Q: What does r2SCAN with HSE06 band edges give for an In interstitial in BaIn2O4 [P21/m] (remark: further charges may be stable)?
A: The E(+/3+) - E_VBM is 1.96 eV and the E_CBM - E(+/3+) is 1.74 eV.

Q: What does r2SCAN with HSE06 band edges give for a H interstitial in Lu(SeO3)F [P21/m]?
A: The zero-phonon line (ZPL) for hole capture at q = 0 is 2.78 eV, the structural relaxation energy after a defect of charge 0 captures a hole is 1.82 eV, the mean phonon energy of the q → q + 1 hole-capture transition with q = 0 is 43 meV, the Huang–Rhys factor (lower bound) for hole capture in the 0 charge state is 42.3, the classical energy barrier for hole capture by multiphonon emission at charge 0 is 0.13 eV and the luminescence peak if a centre of charge 0 captures a hole radiatively is 0.97 eV.

Q: What does r2SCAN+rVV10 shifted to the HSE06 gap give for C13H16S5 [P21]?
A: The refractive index at 589 nm at 31° to the c axis is 1.75, the principal refractive index at 589 nm (15° from a) is 2.04 and the n (E ∥ b, λ = 589 nm) is 2.25.

Task: estimate the PBEsol+DMFT result for TaTiVZrS8 [P2/m].
Answer: calculated bandgap 0.0 eV

Task: estimate the r2SCAN+U result for CaCrP2O7 [P-1].
Answer: absolute value of the nuclear quadrupole coupling constant of chromium 4.83 MHz and highest NQR transition frequency for Cr 2.54 MHz

Task: estimate the r2SCAN+U result for Sr3Ca5Mn8O21 [P1].
Answer: distance between the nearest manganese and oxygen atoms 1.84 Å, distance between the nearest calcium and oxygen atoms 2.26 Å and distance between the nearest strontium and oxygen atoms 2.45 Å

Task: estimate the r2SCAN+rVV10 result for the ordered Hg0.5Zn0.5Te (102) surface [I-42d] (Te-terminated, with Hg2Zn2Te2 beneath, from the bulk band edges).
Answer: surface ionization energy 5.2 eV

Task: estimate the PET-MAD-S 1.6 (machine-learned potential) result for MgSc3Cu2 [P4/mmm].
Answer: lowest zone-center optical phonon frequency (negative if imaginary) 87.74 cm^-1

Q: What does r2SCAN+U give for NpO(PO4) [Pnma]?
A: The cell volume per atom is 15 Å^3/atom.

Q: What does DFT-r2SCAN give for PbHf(BO3)2 [R-3]?
A: The enthalpy of formation is -2.7 eV atom⁻¹.

Task: estimate the DFT-r2SCAN result for CsNiV3O9 [P-6c2].
Answer: compression modulus 52 GPa

Task: estimate the r2SCAN with spin–orbit coupling result for Fe6SiB2 [Immm].
Answer: spin contribution to the magnetization 1.76 T

Task: estimate the DFT-r2SCAN result for hexagonal gadolinium oxysulphide [P-3m1] (600 K).
Answer: cubic anharmonic force as a percentage of the harmonic force at classical thermal displacements 21, percent 4-phonon contribution to τ⁻¹ of heat-carrying phonons 9 and percentage contribution of tunneling to thermal conductivity 2

Task: estimate the LAK result for In2Ga2NSb3 [P3m1].
Answer: density of states within about 0.2 eV of the Fermi energy 0.227 states/eV per atom

Task: estimate the DFT-r2SCAN result for TiV2W [P4/mmm].
Answer: V_zz(Ti) 0.42 ×10²¹ V/m², asymmetry parameter η of the Ti EFG tensor 0.00, absolute value of the nuclear quadrupole coupling constant of titanium 2.53 MHz, highest NQR transition frequency for Ti 0.542 MHz, V_zz(V) -3.31 ×10²¹ V/m² and asymmetry parameter η of the V EFG tensor 0.88

Task: estimate the DD-RSH-CAM result for a S dopant on an O site in samarium(III) iodate [P21/c] (4e site (0.36, 0.66, 0.05)) (remark: 4f levels left out).
Answer: E(3+/4+) - E_VBM 1.74 eV, E_CBM - E(3+/4+) 4.72 eV, E(2+/3+) - E_VBM 2.40 eV, E_CBM - E(2+/3+) 4.06 eV, E(+/2+) - E_VBM 2.57 eV and E_CBM - E(+/2+) 3.89 eV